Simulation summary

r2SCAN+rVV10 predicts that RbNbO2 (P63/mmc) has a cell volume of 107.8 Å³ and a number of formula units Z of 2. r²SCAN gives La₂LuGe₂ (P4/mbm) a unit cell volume (Z = 2) of 270.3 Å³. r²SCAN predicts that Sn₂PbSi (P6̄m2) has a cell volume V (8 atoms) of 259.8 Å³. PET-OMat-S (machine-learned potential) gives LiGaGe (F-43m) a cell volume V (Z = 4) of 217.0 Å³ and a volume per atom of 18.08 Å³. r2SCANh predicts that filled skutterudite CaFe₄Sb₁₂ has a unit cell volume of 786.1 Å³ and a number of formula units Z of 2. BEEF-vdW predicts that MnCr (P4/nmm) has a unit cell volume (4 atoms) of 44.91 Å³. AM05 predicts that PbCl2 (P21/m) has a cell volume (Z = 2) of 176.9 Å³. vdW-DF-cx gives Mg2Cu (Fddd) a volume of the unit cell (Z = 16) of 858.7 Å³. r²SCAN gives In₁₂V₃TcO₂₈ (Imm2) a volume of the unit cell of 1065 Å³ and a number of formula units Z of 2. PBEsol gives PbMgSe₂ (P3m1) a unit cell volume of 126.1 Å³, a number of formula units Z of 1 and a volume per atom of 31.54 Å³. SevenNet-l3i5 (machine-learned potential) gives Al₂B₃P₄As (R3m) a unit cell volume (hexagonal axes, 30 atoms) of 452.2 Å³ and a volume per atom of 15.07 Å³. PBE gives ScHfSi (Fmmm) a cell volume of 464.2 Å³ and a number of formula units Z of 8. PBEsol predicts that GaBO₂S (Ima2) has a volume of the unit cell (Z = 4) of 266.9 Å³. r²SCAN gives HfTiN2 (P4/mmm) a cell volume of 42.68 Å³ and a number of formula units Z of 1. PET-OMat-S (machine-learned potential) gives RbNbS₃ (Cmc2₁) a cell volume V (Z = 4) of 564.2 Å³. PET-MAD-S 1.6 (machine-learned potential) predicts that PbGe2 (P-6m2) has a cell volume (12 atoms) of 349.9 Å³ and a volume per atom of 29.16 Å³. r2SCAN+U gives perovskite InCrO₃ a unit cell volume (Z = 4) of 210.4 Å³. PBEsol gives Cd₂SeTe (P4̄m2) a conventional cell volume of 124.6 Å³, a number of formula units Z of 1 and a volume per atom of 31.14 Å³. PBEsol+D3(BJ) predicts that CdAlS₂Cl (P2/m) has a unit cell volume (Z = 1) of 106.9 Å³. r²SCAN predicts that RbSnP (R3m) has a cell volume V (hexagonal axes, Z = 3) of 283.5 Å³ and a volume per atom of 31.50 Å³. r2SCAN0 gives Rb₁₆CuHg₇F₃₂ (Pmmm) a unit cell volume of 1110 Å³ and a number of atoms in the cell of 56. PBE gives Cu2InGaO4 (P-3m1) a volume of the unit cell of 102.4 Å³ and a number of atoms in the cell of 8. LDA predicts that PdCoSi (P6̄2m) has a cell volume of 107.1 Å³ and a number of formula units Z of 3. PBEsol gives In3Al2BP6 (P3m1) a cell volume of 256.3 Å³ and a number of formula units Z of 1.